Within r²SCAN, SrCaZnTe₃ (#63) is found to have a density of 4.956 g/cm³, a mean distance to the nearest neighbour of 2.867 Å, a lattice constant a of 4.413 Å, a lattice constant b of 14.67 Å, a lattice constant c of 11.92 Å and a mean distance from Sr to its 6 nearest neighbours of 3.397 Å.

PdIn (#198) was studied in r²SCAN, where its density equals 10.28 g/cm³, its energy above competing phases equals 0 meV/atom, its cohesive energy equals 3.82 eV/atom and its states at Fermi level equals 0.32 per eV per atom.